Calculated properties

| compound | space group | case | method | remark | result |
|---|---|---|---|---|---|
| CaY₂Te₃ | #164 | - | r²SCAN+rVV10 | - | Ca-3d N(EF) per eV per Ca atom 0.19; Y-4d N(EF) per eV per Y atom 0.91; Te-5s N(EF) per eV per Te atom 0.003; Te-5p N(EF) per eV per Te atom 0.046 |
| Ca3YTe4 | C2/m | - | r2SCAN meta-GGA | - | bulk elastic modulus 46 GPa |
| Sr₅Ga₆O₁₄ | #14 | - | r2SCAN meta-GGA | - | frequency of the most intense IR-active phonon 515 cm⁻¹; intensity of the strongest IR band 1756 km/mol; total IR intensity 13539 km/mol; highest infrared-active longitudinal optical mode frequency 766 cm⁻¹ |
| Zn3InGaO6 | R3m | O vacancy, site 3a at 0 0 0.35, in the growth that favours it most | r²SCAN with HSE06 band edges | - | ΔEf(q = +2) with the Fermi energy at the VBM -3.23 eV |
| AgPb₂TeO₆ | #146 | - | r2SCAN meta-GGA | - | Te–O nearest-neighbor distance 1.92 Å; Ag–O nearest-neighbor distance 2.29 Å; Pb–O nearest-neighbor distance 2.39 Å |
| CrSnO2 | P63/mmc | - | r²SCAN+U | - | Cr c-axis RMS displacement at 298 K 0.062 Å; square root of the mean-square displacement (MSD) of Cr along an axis normal to c at 298 K 0.057 Å; Sn c-axis RMS displacement at 298 K 0.090 Å; square root of the mean-square displacement (MSD) of Sn along an axis normal to c at 298 K 0.087 Å; O c-axis RMS displacement at 298 K 0.070 Å; square root of the mean-square displacement (MSD) of O along an axis normal to c at 298 K 0.071 Å |
| ScHf3Pd4 | Pm | - | r2SCAN meta-GGA | - | modulus of rigidity (G) 30.8 GPa; elastic modulus (E) 86.3 GPa; lateral contraction ratio ν 0.40; density 11.2 g/cm^3; incompressibility K 139 GPa; universal anisotropy index A^U 1.6 |
| Rb2TcCl5F | I4mm | - | r²SCAN+rVV10 | - | 2p orbital population per F atom (occupied states) 5.6; mean energy of the filled fluorine 2p states measured from the valence band edge -3.65 eV |
| YCuSnSe₂S | #63 | n-type carriers | r²SCAN with spin–orbit coupling | - | peak τ-scaled power factor σS²/τ at room temperature 21 ×10¹⁰ W/(m K² s); peak τ-scaled power factor σS²/τ at 600 K 46 ×10¹⁰ W/(m K² s); peak τ-scaled power factor σS²/τ at 900 K 65 ×10¹⁰ W/(m K² s) |
| Ag₂FeCuAs₂O₈ | #81 | - | PET-OMat-S (machine-learned potential) | doubtful: it relaxed to a cell whose proportions differ from the given one's by over 8% | bulk elastic modulus 50 GPa |
| Zn₂WO₄ | #15 | Zn vacancy defect | HSE06 hybrid DFT | - | E(−/0) - E_VBM 1.10 eV; E_CBM - E(−/0) 0.77 eV; E(2−/−) - E_VBM 1.19 eV; E_CBM - E(2−/−) 0.68 eV |
| MoBr₃ | #167 | - | r2SCAN meta-GGA | not the ground state; without LO-TO splitting | highest phonon wavenumber at q = 0 (without LO–TO splitting) 215 cm⁻¹ |
| Ti₃Co₄As₄ | #6 | - | r2SCAN meta-GGA | - | normalized volume derivative of the magnetic moment, (V/M)(dM/dV) 3.29; incompressibility K 145 GPa |
| Rb₂Pd₃S₄ | #70 | for T = 300 K | r2SCAN meta-GGA | - | lattice heat conductivity 2.0 W m-1 K-1; monoisotopic lattice thermal conductivity 2.0 W m-1 K-1; κ_lat (grain size 100 nm) 1.8 W m-1 K-1; phononic thermal diffusivity 1.3 mm²/s; volumetric specific heat at constant volume 1.54 MJ/(m³ K); heat-capacity-weighted mean anharmonic linewidth relative to frequency (%) 1.8 |
| Sr₂Pd₃Zn₄Ga | #115 | - | r2SCAN meta-GGA | - | worst-axis ρ0λ 20.4 ×10⁻¹⁶ Ω m² |
| BaSrInWO₆ | #15 | - | r²SCAN+U shifted to the HSE06 gap | - | long-wavelength index of refraction 2.13; electronic contribution to the dielectric constant 4.52; refractive index n (λ = 589 nm) 2.19; static electronic birefringence 0.061; 589 nm birefringence 0.064; direct-transition absorption onset at α = 1 × 10⁴ cm⁻¹ 3.02 eV |